Computed values

MgCN2 (magnesium cyanamide) in P63/mmc, nitrogen-site sulfur
functional: HSE06
(+/0) CTL above the VBM: 2.77 eV
(+/0) CTL below the CBM: 2.20 eV
(0/−) CTL above the VBM: 2.88 eV
(0/−) CTL below the CBM: 2.09 eV
(−/2−) CTL above the VBM: 4.26 eV
(−/2−) CTL below the CBM: 0.71 eV

Ga3AlAsSb3 in P3m1
functional: HSE06
calculated E_gap: 0.00 eV

La5InSe8 in I-4
functional: r2SCAN+rVV10 and r2SCAN
mean polar LO phonon energy: 22 meV

AgCuFeF6 in C2/c
functional: r2SCAN+U
Ag 4d PDOS per atom integrated over occupied states: 9.9
centroid of the occupied Ag 4d PDOS (E_VBM = 0): -0.67 eV
Cu 3d PDOS per atom integrated over occupied states: 9.1
centroid of the occupied Cu 3d PDOS (E_VBM = 0): -4.18 eV
Fe 3d PDOS per atom integrated over occupied states: 5.5
centroid of the occupied Fe 3d PDOS (E_VBM = 0): -6.97 eV